{"compound": "rhombohedral Cs2VI6", "space_group": "R-3m", "method": "r2SCAN+U+rVV10", "states at Fermi level with spin-orbit coupling [per eV per atom]": 0.87}
{"compound": "tetragonal Pb2SeTe", "space_group": "P4/nmm", "system": "neutral lead-on-selenium antisite, 32 atoms/cell", "method": "DFT (LDA)", "remark": "doubtful", "net spin moment of the cell [μB]": 0.042, "largest spin moment on one atom [μB]": 0.019}
{"compound": "rhombohedral CaSc3In4", "space_group": "R-3m", "method": "DFT-r2SCAN", "resistivity times mean free path along worst axis [×10⁻¹⁶ Ω m²]": 20.3}
{"compound": "tetragonal Zr4O5N2", "space_group": "I4cm", "system": "temperature: 300 K", "method": "DFT-r2SCAN", "median free path (heat carriers) [nm]": 83, "median speed (heat carriers) [km/s]": 4.4, "median lifetime (heat carriers) [ps]": 13}